## Ni15Mn4Sb [No. 123]
r²SCAN results
Mn 3d orbital occupancy per atom: 5.7
occupied Mn 3d band centre relative to EF: -2.56 eV
Ni 3d orbital occupancy per atom: 8.8
occupied Ni 3d band centre relative to EF: -2.12 eV
Sb 5s orbital occupancy per atom: 1.6
occupied Sb 5s band centre relative to EF: -11.00 eV